Calculated properties

| Crystal | Symmetry | Functional | Result |
|---|---|---|---|
| RuIrB$_2$ | #187 | r²SCAN | resistivity times mean free path along worst axis 28.0 ×10⁻¹⁶ Ω m² |
| Pt$_2$RhTe$_6$ | #162 | r2SCAN+rVV10 | resistivity times mean free path along worst axis 45.1 ×10⁻¹⁶ Ω m² |
| Ta$_2$Te | #129 | r2SCAN+rVV10 | resistivity times mean free path along worst axis 37.5 ×10⁻¹⁶ Ω m² |
| CrNi$_5$ | #65 | r²SCAN | resistivity times mean free path along worst axis 11.6 ×10⁻¹⁶ Ω m²; spin polarisation of current 20 % |
| Ni$_3$Pt | #59 | r²SCAN | resistivity times mean free path along worst axis 13.0 ×10⁻¹⁶ Ω m²; spin polarisation of current 50 % |
| V$_4$SnC$_2$P | #187 | r²SCAN | resistivity times mean free path along worst axis 30.6 ×10⁻¹⁶ Ω m² |
| MgTi$_2$Se$_4$ | #12 | r²SCAN | resistivity times mean free path along worst axis 154 ×10⁻¹⁶ Ω m²; spin polarisation of current 100 % |
| Pt$_3$Bi$_4$ | #12 | r²SCAN | resistivity times mean free path along worst axis 22.8 ×10⁻¹⁶ Ω m² |
| Ba$_8$ZnGa$_2$ | #12 | r²SCAN | resistivity times mean free path along worst axis 60.8 ×10⁻¹⁶ Ω m²; spin polarisation of current 30 % |
| TiTaMo | #8 | r²SCAN | resistivity times mean free path along worst axis 10.8 ×10⁻¹⁶ Ω m² |
| Gd$_2$RhAu | #38 | r²SCAN | resistivity times mean free path along worst axis 21.2 ×10⁻¹⁶ Ω m²; spin polarisation of current -5 % |
| V$_2$Pd$_8$As | #71 | r²SCAN | resistivity times mean free path along worst axis 43.8 ×10⁻¹⁶ Ω m² |
| Cu2MgO4 | R3m | r²SCAN | resistivity times mean free path along worst axis 136 ×10⁻¹⁶ Ω m² |
| Sc$_3$Mg$_2$Pd$_3$ | #71 | r²SCAN | resistivity times mean free path along worst axis 15.8 ×10⁻¹⁶ Ω m² |
| Ni$_3$PtGa$_4$ | #146 | r²SCAN | resistivity times mean free path along worst axis 21.9 ×10⁻¹⁶ Ω m² |
| Y$_2$NiGa$_3$ | #8 | r²SCAN | resistivity times mean free path along worst axis 32.4 ×10⁻¹⁶ Ω m² |
| Y$_4$P$_2$Se | #166 | r2SCAN+rVV10 | resistivity times mean free path along worst axis 63.9 ×10⁻¹⁶ Ω m² |
| Hf2WAu | P4/mmm | r²SCAN | resistivity times mean free path along worst axis 11.2 ×10⁻¹⁶ Ω m² |
| Ta5W4Rh | P4/mmm | r²SCAN | resistivity times mean free path along worst axis 17.6 ×10⁻¹⁶ Ω m² |
| VWRuPt | #47 | r²SCAN | resistivity times mean free path along worst axis 7.57 ×10⁻¹⁶ Ω m² |
| Sc2CuAu | P4/mmm | r²SCAN | resistivity times mean free path along worst axis 10.8 ×10⁻¹⁶ Ω m² |
| NbRh3Ga2 | P4/mmm | r²SCAN | resistivity times mean free path along worst axis 16.2 ×10⁻¹⁶ Ω m² |
| Rh$_2$CuAl$_3$ | #123 | r²SCAN | resistivity times mean free path along worst axis 19.1 ×10⁻¹⁶ Ω m² |
| La$_2$AgSi | #38 | r²SCAN | resistivity times mean free path along worst axis 47.3 ×10⁻¹⁶ Ω m²; spin polarisation of current 13 % |
| W$_2$CrRh$_9$ | #123 | r²SCAN | resistivity times mean free path along worst axis 15.7 ×10⁻¹⁶ Ω m²; spin polarisation of current -11 % |
| In6Ga2Bi | C2/m | r²SCAN | resistivity times mean free path along worst axis 15.2 ×10⁻¹⁶ Ω m² |
| ScHfN$_2$ | #166 | r²SCAN | resistivity times mean free path along worst axis 11.2 ×10⁻¹⁶ Ω m² |
| Y$_2$Co$_3$Al$_9$ | #15 | r²SCAN | resistivity times mean free path along worst axis 37.9 ×10⁻¹⁶ Ω m² |
| CePdAl | #189 | r²SCAN | resistivity times mean free path along worst axis 28.6 ×10⁻¹⁶ Ω m²; spin polarisation of current -33 % |
| LiYGa$_4$ | #187 | r²SCAN | resistivity times mean free path along worst axis 115 ×10⁻¹⁶ Ω m² |
| La$_2$Cu$_6$P$_5$ | #139 | r²SCAN | resistivity times mean free path along worst axis 19.7 ×10⁻¹⁶ Ω m² |
| Gd6CoTe2 | P-62m | r2SCAN+rVV10 | resistivity times mean free path along worst axis 47.9 ×10⁻¹⁶ Ω m²; spin polarisation of current 31 % |